| Compound | Symmetry | Functional | Remark | Total magnetic moment per formula unit [μB] |
|---|---|---|---|---|
| MnHf14ZrO32 | P1 | r2SCAN | the magnetic order is undecided | 3.00 |
| Fe6CoPt2Mn | P4mm | PBEsol | another spin order may be lower | 17.83 |
| Cs2Mn3Cl8 | C2/m, no. 12 | r2SCAN+U+rVV10 | - | 0.00 |
| LiAg3O4 | P2/m, no. 10 | r2SCAN | - | 0.00 |
| AgCuSnTe3 | Cc, no. 9 | r2SCAN+rVV10 | - | 0.00 |
| CoNi2Ga | P4/mmm, no. 123 | HSE06 | - | 2.84 |
| Ti5TaO3 | P31m, no. 157 | r2SCAN | - | 0.00 |
| Ca8La8Fe8RhSn7O48 | P1, no. 1 | r2SCAN+U | the magnetic order is undecided | 1.00 |
| ScZr2 | Immm, no. 71 | r2SCAN | - | 0.00 |
| CdZn8O8(OH)F | Cmc21, no. 36 | HSE06+D3 | - | 0.00 |
| Cr2PdNi3P3 | Amm2, no. 38 | PBEsol+SOC | another spin order may be lower | 3.89 |
| FeNb2S6 | C2/m, no. 12 | rVV10 | other calculations of this phase find no net moment | 2.07 |
| Cs2ZnBrF3 | Pnma | r2SCAN+rVV10 | - | 0.00 |
| MnCoAl4 | P4/mmm, no. 123 | PBEsol | another spin order may be lower | 1.36 |
| NiRhPdGa | F-43m, no. 216 | PBEsol | - | 0.79 |
| ZnAl2S4 | Fd-3m, no. 227 | r2SCAN+rVV10 | - | 0.00 |
| Nb10V14GaSn7H2 | Cmmm, no. 65 | r2SCAN | - | 0.00 |
| Ba3Pt2TiO9 | P63/mmc, no. 194 | r2SCAN | - | 0.00 |
| PrTi6As7O24 | P1, no. 1 | r2SCAN | 4f moments left out | 0.00 |
| AlB2-type MgB2 | P6/mmm | PBE | - | 0.00 |
| MnCo2InC | P4/mmm, no. 123 | r2SCAN | - | 0.00 |
| NaCu4As2 | R-3m, no. 166 | r2SCAN+rVV10 | - | 0.00 |
| NaLi7V8B18F2 | P3m1 | r2SCAN | - | 0.00 |
| Mn5Ge3 | P63/mcm, no. 193 | r2SCAN+rVV10 | - | 15.15 |
| orthorhombic perovskite CsEuBr3 | Pnma | PBE+U | - | 7.0 |
| CoAg | P-6m2, no. 187 | PBEsol | another spin order may be lower | 1.77 |
| Cr2SiO4 | Fddd, no. 70 | PBE | - | 0.00 |
| CrCl3 | C2/m, no. 12 | HSE06 | - | 3.0 |
| B2O3 | P32, no. 145 | r2SCAN | - | 0.00 |
| Li4TcO4 | P-1, no. 2 | r2SCAN | - | 0.00 |
| RbMnV2O7 | P2/c, no. 13 | r2SCAN | another spin order may be lower | 4.00 |
| Ag4CdAl3 | P3m1, no. 156 | PBEsol | - | 0.00 |